Simulation summary

When La2FePdO6 [C2/m, No. 12] is calculated with r2SCAN+U, the local magnetic moment on Fe is 3.85 Bohr magnetons and the local magnetic moment on Pd is -0.40 Bohr magnetons.
When zinc gallium selenide (ZnGa2Se4) [Fd-3m, No. 227] (-4.5% axial strain in the [110] direction) is calculated with hybrid DFT (HSE06), the volume per atom is 21.5 Å3/atom.
We ran hybrid DFT (HSE06) on Ru on Si's site in amorphous Si2N2O (mean over sites) (remark: this method missed its lab check in oxides; a learned potential made the glass) and found that its vertical (Franck–Condon) 0 → -1 transition level above the VBM is 3.21 eV, its vertical (Franck–Condon) 0 → -1 transition level below the CBM is 1.48 eV, its vertical (Franck–Condon) -1 → 0 transition level above the VBM is 1.19 eV, its vertical (Franck–Condon) -1 → 0 transition level below the CBM is 3.50 eV, its vertical (Franck–Condon) -1 → -2 transition level above the VBM is 4.48 eV and its vertical (Franck–Condon) -1 → -2 transition level below the CBM is 0.21 eV.
We ran r2SCAN+rVV10 on CaSn(H2PO2)6 [R-3] and found that its Ca-site Vzz is -0.91 ×10²¹ V/m², its electric field gradient asymmetry η at the calcium nucleus is 0.00, its unsigned quadrupole coupling constant (QCC) of Ca is 0.893 MHz, its highest zero-field quadrupole resonance frequency of the Ca nuclei is 0.191 MHz, its Sn-site Vzz is -1.47 ×10²¹ V/m² and its electric field gradient asymmetry η at the tin nucleus is 0.00.
When CaMg14CoO16 [P4/mmm, No. 123] (at a temperature of 600 K) is calculated with r2SCAN+U, the cubic anharmonic force as a percentage of the harmonic force at classical thermal displacements is 18 and the four-phonon share of heat-carrying phonon scattering in per cent is 8.
We ran DFT (r2SCAN) on FeB-type hafnium monosilicide and found that its ρ_calc is 10.13 g/cm3, its E_hull (compound itself excluded from the hull) is -84 meV atom⁻¹, its cohesive energy per atom is 6.37 eV atom⁻¹ and its N(EF) is 0.19 per eV per atom. When HfSi (Pnma) is measured, the density is 10.27 g/cm³ (FeB type).
We ran DFT (r2SCAN) on Sc2CuZn3 [Pmm2] and found that its volume-normalized absorption cross section of a small nanosphere in water (400–700 nm) is 26 μm²/μm³ and its volume-normalized absorption cross section of a small nanosphere in water (700–1350 nm) is 5.7 μm²/μm³.
We ran DFT (r2SCAN) on La2NiPdGe2 [P-6m2, No. 187] and found that its spectral width of the indefinite-permittivity range is 0.00 eV and its average interband ε₂ between 800 and 2500 nm is 34.